r2SCAN meta-GGA run on Ti4N3 (R-3m) finished: reflectance (450 nm) = 49 %, reflectance (550 nm) = 55 %, reflectance (633 nm) = 61 %, reflectance (650 nm) = 62 %